When ordered Hf0.5Zr0.5 (P-6m2) is calculated with DFT-PBEsol, the cell volume V (2 atoms) is 44.00 Å³ and the volume per atom is 22.00 Å³.
We ran DFT-PBEsol on Co3GeNi3Si2 (Pm) and found that its cell volume V (Z = 1) is 100.7 Å³.
When CdPd7 (Fm-3m) is calculated with DFT-HSE06, the cell volume V is 492.6 Å³ and the number of formula units Z is 4.
When AlFe2Ti (P4/mmm) is calculated with EAM (force field), the cell volume V is 55.53 Å³ and the number of atoms in the cell is 4.
We ran DFT-r2SCAN on hexagonal Co2Ge (P6_3/mmc) and found that its cell volume V (Z = 2) is 67.01 Å³.
We ran MACE-MPA-0 (machine-learned potential) on LiNiSiY (F-43m) and found that its cell volume V (Z = 4) is 245.1 Å³.
When WO2 (R3m) is calculated with optB88-vdW, the cell volume V (hexagonal axes) is 104.3 Å³, the number of formula units Z is 3 and the volume per atom is 11.59 Å³.
We ran DFT-r2SCAN on Rh2Si2Sr (I4/mmm) and found that its cell volume V is 179.4 Å³ and its number of atoms in the cell is 10.
We ran DFT-r2SCAN on Cs3RbC4O4 (Amm2) and found that its cell volume V is 502.2 Å³, its number of formula units Z is 2 and its volume per atom is 20.93 Å³.
We ran DFT-r2SCAN on AgAu2Sn6 (C2/m) and found that its cell volume V (Z = 2) is 435.1 Å³.
When Na7Lu8AuS16 (P2) is calculated with DFT-r2SCAN, the cell volume V (32 atoms) is 704.0 Å³ and the volume per atom is 22.00 Å³.
We ran DFT-PBEsol on Ac2Se2Te (P-3m1) and found that its cell volume V is 172.0 Å³ and its number of atoms in the cell is 5.
When SrCaAsI (Pmm2) is calculated with PET-OMAD-S (machine-learned potential), the cell volume V is 172.7 Å³, the number of formula units Z is 1 and the volume per atom is 43.18 Å³.
When HNSr2 (R-3m) is calculated with r2SCAN+rVV10, the cell volume V (hexagonal axes, Z = 3) is 233.9 Å³.
When Al2AsInN2 (I-4m2) is calculated with rev-vdW-DF2, the cell volume V is 193.3 Å³ and the number of formula units Z is 2.
We ran HISS on As2BiSc3 (P-3m1) and found that its cell volume V (Z = 1) is 134.0 Å³.